{"formula": "α-NaS", "sg": "P-62m", "xc": "SevenNet-l3i5 (machine-learned potential)", "volume of the conventional unit cell (12 atoms) [Å³]": 276.1, "volume per atom [Å³]": 23.01}
{"formula": "CdHgMg4S4Se2", "sg": "Pm, No. 6", "xc": "DFT-r2SCAN", "unit cell volume (12 atoms) [Å³]": 296.8, "volume per atom [Å³]": 24.73}
{"formula": "Sc2TaS5", "sg": "P2/c", "xc": "r2SCAN+rVV10", "unit cell volume (64 atoms) [Å³]": 1320, "volume per atom [Å³]": 20.62}
{"formula": "La2Cu2O5", "sg": "Pbam, No. 55", "xc": "DFT-r2SCAN", "volume of the conventional unit cell (18 atoms) [Å³]": 222.4}
{"formula": "LaAgO2", "sg": "P-6m2", "xc": "DFT-PBEsol", "cell volume [Å³]": 70.72, "number of atoms in the cell": 4, "volume per atom [Å³]": 17.68}
{"formula": "spinel cadmium chromium selenide", "sg": "Fd-3m, No. 227", "xc": "DFT-PBE", "volume of the unit cell (56 atoms) [Å³]": 1283, "volume per atom [Å³]": 22.91}
{"formula": "Mg2YAg3", "sg": "P4/mmm, No. 123", "xc": "DFT-HSE06", "volume of the conventional unit cell (Z = 1) [Å³]": 122.8, "volume per atom [Å³]": 20.47}
{"formula": "FeRh3Pt2", "sg": "P4/mmm", "xc": "DFT-r2SCAN", "unit cell volume [Å³]": 84.42, "number of atoms in the cell": 6}
{"formula": "nitinol", "sg": "P4/nmm, No. 129", "xc": "DFT-r2SCAN", "unit-cell volume [Å³]": 53.78, "number of atoms in the cell": 4}
{"formula": "LiMg2AlS4", "sg": "Pmn21, No. 31", "xc": "DFT-r2SCAN", "cell volume V (Z = 2) [Å³]": 341.4, "volume per atom [Å³]": 21.34}
{"formula": "Mg2Cd2Zn2Se5S", "sg": "C2, No. 5", "xc": "DFT-PBEsol", "cell volume (Z = 2) [Å³]": 596.0}
{"formula": "Y2Sc2CSb2", "sg": "I4/mmm, No. 139", "xc": "DFT-r2SCAN", "unit-cell volume (14 atoms) [Å³]": 316.3}
{"formula": "Cd4Zn2Se5Te", "sg": "P3m1", "xc": "DFT-r2SCAN", "unit-cell volume [Å³]": 333.3, "number of atoms in the cell": 12}
{"formula": "Sn4(CO3)Br6·H2O", "sg": "P21/m, No. 11", "xc": "r2SCAN+rVV10", "cell volume (Z = 2) [Å³]": 717.1, "volume per atom [Å³]": 21.09}
{"formula": "Ba2CdWO6", "sg": "C2/m", "xc": "DFT-HSE06", "unit-cell volume (Z = 2) [Å³]": 291.0, "volume per atom [Å³]": 14.55}
{"formula": "ScInN2", "sg": "P4/mmm, No. 123", "xc": "DFT (LDA)", "unit cell volume [Å³]": 46.16, "number of formula units Z": 1}
{"formula": "Rb2AuBi", "sg": "Cmcm, No. 63", "xc": "r2SCAN+rVV10", "unit cell volume [Å³]": 610.6, "number of formula units Z": 4, "volume per atom [Å³]": 38.16}
{"formula": "InGaTe5", "sg": "I-4, No. 82", "xc": "DFT (LDA)", "cell volume (14 atoms) [Å³]": 434.7}
{"formula": "ZnInHfN3", "sg": "R3m, No. 160", "xc": "DFT-r2SCAN", "volume of the unit cell (hexagonal axes) [Å³]": 237.2, "number of formula units Z": 3}
{"formula": "VW2CP", "sg": "Cmcm, No. 63", "xc": "DFT-r2SCAN", "unit cell volume [Å³]": 246.4, "number of atoms in the cell": 20, "volume per atom [Å³]": 12.32}
{"formula": "CuAu-type MgIn", "xc": "DFT-r2SCAN", "conventional cell volume [Å³]": 45.36, "number of formula units Z": 1, "volume per atom [Å³]": 22.68}
{"formula": "beta-lead(II) oxide", "xc": "r2SCAN+rVV10", "cell volume [Å³]": 153.8, "number of atoms in the cell": 8, "volume per atom [Å³]": 19.22}
{"formula": "Sc5C2", "sg": "P-3m1, No. 164", "xc": "DFT-r2SCAN", "cell volume (42 atoms) [Å³]": 790.4, "volume per atom [Å³]": 18.82}
{"formula": "indium(III) selenide", "sg": "Fddd, No. 70", "xc": "r2SCAN+rVV10", "conventional cell volume [Å³]": 2078, "number of formula units Z": 16}